Computed values

| crystal | symmetry | theory | stiffness coefficient c11 [GPa] | stiffness coefficient c12 [GPa] | stiffness coefficient c13 [GPa] | stiffness coefficient c33 [GPa] | stiffness coefficient c44 [GPa] | stiffness coefficient c14 [GPa] |
|---|---|---|---|---|---|---|---|---|
| rhombohedral TlDySe2 | No. 166 | r²SCAN+rVV10 | 84.7 | 23.4 | 31.0 | 80.1 | 30.9 | 12.5 |